Simulation summary

DFT-r2SCAN gives Be<sub>2</sub>SiON<sub>2</sub> (No. 36) a volume of 7.9 Å³/atom.
MACE-MPA-0 (machine-learned potential) predicts that FeAg<sub>3</sub> (No. 221) (remark: not the ground state) has a transverse speed of sound in a polycrystal of 1.809 km/s and an elastic Debye temperature of 236.7 K.
r²SCAN+rVV10 gives K4CrAgAs2 (Pmma) a formation energy of -0.38 eV/atom.
DFT-r2SCAN gives FeNi<sub>2</sub>P<sub>2</sub> (No. 12) (ISPIN = 1) a density of 6.96 g/cm³, a cohesive energy of 4.22 eV/atom and a states at Fermi level of 0.683 per eV per atom.
DFT (LDA) predicts that hcp Ir (P63/mmc) (at 5 GPa) has a lowest optical phonon at the zone centre (negative if imaginary) of 132.8 cm⁻¹.
DFT-r2SCAN predicts that AcNbO<sub>4</sub> (No. 88) has a density of 6.94 g/cm³, an energy above competing phases of -105 meV/atom and a cohesive energy of 6.98 eV/atom.
VASP (PBEsol, Makov-Payne) gives fourfold-coordinated vacancy adjacent to La in HfO<sub>2</sub> at Δμ(O) = −1 eV a depth of the first electron of 1.51 eV and a correlation energy U of 0.544 eV.
DFT-r2SCAN gives NaLiBa<sub>2</sub>H<sub>6</sub> (No. 123) a density of 3.68 g/cm³, an energy above competing phases of 19 meV/atom and a cohesive energy of 2.62 eV/atom.